Q: What does SevenNet-0 (machine-learned potential) give for InCu3O2 [R-3m, #166] (remark: doubtful: it relaxed to a cell whose proportions differ from the given one's by over 8%)?
A: The unit-cell volume (hexagonal axes, 18 atoms) is 265.3 Å³ and the volume per atom is 14.74 Å³.

Task: estimate the HSE06 result for Ni3GaB [R-3m, #166].
Answer: volume of the unit cell (hexagonal axes, 15 atoms) 161.4 Å³

Q: What does PBEsol give for LaMnO3 [R-3] (remark: not the ground state)?
A: The volume of the unit cell (hexagonal axes, 30 atoms) is 347.7 Å³.

Q: What does revTPSS give for AgSn [Pm-3m, #221]?
A: The volume of the conventional unit cell (Z = 1) is 42.27 Å³.

Q: What does r2SCAN give for Li6MgGa2 [R-3m, #166]?
A: The cell volume (hexagonal axes) is 443.1 Å³, the number of atoms in the cell is 27 and the volume per atom is 16.41 Å³.

Task: estimate the PET-OMat-S (machine-learned potential) result for Mg2CdPI2Cl [P4/mmm].
Answer: cell volume (7 atoms) 188.9 Å³

Task: estimate the r2SCAN result for TaPd2Pt5 [I4/mmm].
Answer: cell volume 246.4 Å³ and number of formula units Z 2

Task: estimate the r2SCAN result for Ni2AuIn2 [P3m1, #156].
Answer: unit-cell volume (5 atoms) 84.24 Å³

Q: What does MACE-MPA-0 (machine-learned potential) give for CrCS [Pmn21, #31] (remark: doubtful: it relaxed to a cell whose proportions differ from the given one's by over 8%)?
A: The cell volume V (Z = 2) is 72.27 Å³ and the volume per atom is 12.04 Å³.

Task: estimate the r2SCAN result for Pt5PdCo5Ni [Cm] (remark: doubtful: the cells may be in different spin or electronic states, so their differences needn't come from the stated change).
Answer: conventional cell volume 320.3 Å³ and number of formula units Z 2

Q: What does r2SCAN give for Ga2Mo6N9 [P-62m]?
A: The unit-cell volume is 215.2 Å³ and the number of atoms in the cell is 17.

Q: What does r2SCAN give for La3Mg4Pd4 [Immm, #71]?
A: The unit-cell volume (Z = 2) is 503.4 Å³ and the volume per atom is 22.88 Å³.

Task: estimate the r2SCAN+D3(BJ) result for TiPt2S2Se4 [Cm].
Answer: cell volume V (18 atoms) 374.4 Å³

Q: What does PET-OMAD-S (machine-learned potential) give for BaPCl [Cc, #9]?
A: The unit cell volume (12 atoms) is 356.3 Å³.

Task: estimate the r2SCAN result for Y3Bi(CN2)6 [R3, #146].
Answer: volume of the conventional unit cell (hexagonal axes, 66 atoms) 1098 Å³

Task: estimate the HSE06 result for Ba4AsBr2Cl3 [Imm2].
Answer: unit cell volume (20 atoms) 773.7 Å³